* TiSnS4 [P3m1]: LDA unit cell volume 119.8 Å³, number of formula units Z 1
* InLa2Sr [P4/mmm, no. 123]: mBEEF (remark: doubtful: it relaxed to a cell whose proportions differ from the given one's by over 8%) unit cell volume (Z = 1) 157.3 Å³, volume per atom 39.32 Å³
* ScBi2SbTe6 [Cm]: PBE+D3(BJ) unit cell volume (20 atoms) 638.6 Å³, volume per atom 31.93 Å³
* PRhS [P213, no. 198]: r²SCAN unit cell volume 181.7 Å³, number of atoms in the cell 12
* CoNi3Pd [Imm2, no. 44]: GGA-PBEsol unit cell volume 113.2 Å³, number of formula units Z 2
* cadmium oxide [Fm-3m, no. 225]: GGA-PBE unit cell volume 108.0 Å³, number of formula units Z 4
* Cs3I7In2 [I4/mmm, no. 139]: r²SCANh unit cell volume 1153 Å³, number of formula units Z 2
* Al2O7Ti2 [Fd-3m, no. 227]: GGA-PBEsol unit cell volume (Z = 8) 852.6 Å³
* AlHfLaO5 [C2/c, no. 15]: GGA-PBE unit cell volume 444.8 Å³, number of formula units Z 4
* Cs2NaLiTe2 [P-4m2]: WC unit cell volume 221.4 Å³, number of formula units Z 1, volume per atom 36.89 Å³
* MgPb2SSnTe3 [Pm, no. 6]: r²SCAN unit cell volume 245.8 Å³, number of atoms in the cell 8
* Ruddlesden-Popper Ba2PbO4 [I4/mmm]: SevenNet-l3i5 (machine-learned potential) unit cell volume (14 atoms) 259.2 Å³